First-principles data

| Crystal | Space group | System | Method | Result |
|---|---|---|---|---|
| CuMn2O4 | I41/amd | (001) surface, ending in half a plane of Cu over 2 O | DFT-r2SCAN | magnetic moment within the atomic spheres of the uppermost Mn atoms 3.22 μ_B |
| tetragonal Ga₂FeSe₄(001) surface | #82 | half a layer of Ga termination above 2 Se | DFT-r2SCAN | magnetic moment within the atomic spheres of the uppermost Fe atoms 3.56 μ_B |
| tetragonal Cr₅Ge₃(110) surface | #140 | half a layer of Ge termination above Cr₂Ge | DFT-r2SCAN | magnetic moment within the atomic spheres of the uppermost Cr atoms 3.35 μ_B |
| rhombohedral MnBa₂B₆O₁₂(011̄5) surface | #148 | O termination above O, O and B | r²SCAN+U | magnetic moment within the atomic spheres of the uppermost Mn atoms 4.10 μ_B |
| tetragonal ZnCo₈(301) surface | #139 | ZnCo8 termination above ZnCo8 | DFT-r2SCAN | magnetic moment within the atomic spheres of the uppermost Co atoms 1.99 μ_B |
| orthorhombic argentic fluoride(100) surface | - | half a layer of Ag termination above F | DFT-r2SCAN | magnetic moment within the atomic spheres of the uppermost Ag atoms 0.52 μ_B |
| gamma-cupric molybdate(011̄) surface | - | 3 O termination above O | DFT-r2SCAN | magnetic moment within the atomic spheres of the uppermost Cu atoms 0.62 μ_B |
| tetragonal SnGaMn(101) surface | #139 | half a layer of Mn termination above Sn | DFT-r2SCAN | magnetic moment within the atomic spheres of the uppermost Mn atoms 4.04 μ_B |
| calcite-type iron(III) borate(101̄1) surface | - | half a layer of Fe termination above O | r²SCAN+U | magnetic moment within the atomic spheres of the uppermost Fe atoms 3.68 μ_B |
| Bi2CoO3(SO4) | Pbcm | (100) surface, ending in half a plane of O over S, half a plane of O and 2 O | r²SCAN+U+rVV10 | magnetic moment within the atomic spheres of the uppermost Co atoms 2.58 μ_B |
| orthorhombic Al₈Fe₂La(100) surface | #55 | Al termination above 2 Al | DFT-r2SCAN | magnetic moment within the atomic spheres of the uppermost Fe atoms 2.13 μ_B |
| orthorhombic Mo₂MgO₅(100) surface | #63 | Mo2MgO5 termination above Mo2MgO5 | r²SCAN+U | magnetic moment within the atomic spheres of the uppermost Mo atoms 0.98 μ_B |